Computed values

According to r2SCAN+D3(BJ), 4H-GaSe has a cell volume V of 391.6 Å³, a number of formula units Z of 8 and a volume per atom of 24.48 Å³.
According to r²SCAN, AlB2-type MgB2 in P6/mmm has a conventional cell volume of 28.62 Å³ and a number of formula units Z of 1.
According to HSE06, ZrTaO4 in P2_1/c has a volume of the conventional unit cell of 293.3 Å³ and a number of formula units Z of 4.
At the PET-OMAD-S (machine-learned potential) level, Ta3Al5 in Cmmm shows a unit-cell volume of 256.5 Å³ and a number of atoms in the cell of 16.
At the MACE-MPA-0 (machine-learned potential) level, YAlSe3 in R32 shows a unit cell volume (hexagonal axes, 30 atoms) of 748.7 Å³.
According to PET-MAD-S 1.6 (machine-learned potential), PbAlS2F in P4/mmm has a cell volume of 87.77 Å³ and a number of formula units Z of 1.
According to HSE06, RuAuZnSn in F-43m has a cell volume V of 260.5 Å³ and a number of atoms in the cell of 16.
According to PBEsol, Au3InGaSb in P21/m has a cell volume (12 atoms) of 241.4 Å³.
According to r²SCAN, Fe4Ni15Ge in P4/mmm has a unit-cell volume of 218.0 Å³ and a number of formula units Z of 1.
At the r²SCAN level, Zr2BeP2 in P6_3/mmc shows a unit cell volume of 155.8 Å³, a number of formula units Z of 2 and a volume per atom of 15.58 Å³.
At the r²SCAN level, V3Rh4Cu in Pmma shows a volume of the unit cell (Z = 2) of 212.2 Å³.
According to r²SCAN, Fe5Co9NiSi5 in Imm2 has a cell volume of 440.0 Å³ and a number of formula units Z of 2.